Calculated properties

[r²SCAN] RbPO2F2 in Pnma, #62: S_vib(50 K) = 36.0 J/(mol K), S_vib(100 K) = 78.0 J/(mol K), S_vib(200 K) = 135.0 J/(mol K), S_vib(298 K) = 175.2 J/(mol K), S_vib(600 K) = 261.0 J/(mol K), S_vib(1000 K) = 331.8 J/(mol K)